{"compound": "AgCd3F20Zr3", "space_group": "P63/m", "method": "r2SCAN", "valence-band separation Ev1 − Ev2 within the VBM spin channel [eV]": 0.17}
{"compound": "Hg2IrO6Rb2", "space_group": "P-1", "method": "r2SCAN", "valence-band separation Ev1 − Ev2 within the VBM spin channel [eV]": 0.02}
{"compound": "Br4MnZn", "space_group": "R-3m", "method": "r2SCAN+U+rVV10", "valence-band separation Ev1 − Ev2 within the VBM spin channel [eV]": 0.00}
{"compound": "GeLu2NiO6", "space_group": "R-3", "method": "r2SCAN+U", "valence-band separation Ev1 − Ev2 within the VBM spin channel [eV]": 0.04}
{"compound": "MnPdS4", "space_group": "Imma", "method": "r2SCAN", "valence-band separation Ev1 − Ev2 within the VBM spin channel [eV]": 0.11}
{"compound": "Tl2CuCo3F12", "space_group": "P1", "method": "r2SCAN+U", "valence-band separation Ev1 − Ev2 within the VBM spin channel [eV]": 0.11}
{"compound": "O12Pu3SrTl2", "space_group": "C2/m", "method": "r2SCAN", "valence-band separation Ev1 − Ev2 within the VBM spin channel [eV]": 0.23}
{"compound": "CsF6NaNb", "space_group": "P-31c", "method": "r2SCAN", "valence-band separation Ev1 − Ev2 within the VBM spin channel [eV]": 0.00}